| crystal | space group | functional | result |
|---|---|---|---|
| WMo3N4 | P2/m | MACE-MPA-0 (machine-learned potential) | unit cell volume 79.48 Å³; number of atoms in the cell 8 |
| hexagonal Zr3Fe4Sb2 | P-62m, no. 189 | DFT (PBE) | unit cell volume (9 atoms) 154.0 Å³ |
| SnTiO4 | F-43m | DFT (r2SCAN) | unit cell volume 633.7 Å³; number of formula units Z 4; volume per atom 26.40 Å³ |
| rhombohedral Cd2Zn3O5 | R3m, no. 160 | DFT (PBEsol) | unit cell volume (hexagonal axes, 30 atoms) 404.1 Å³; volume per atom 13.47 Å³ |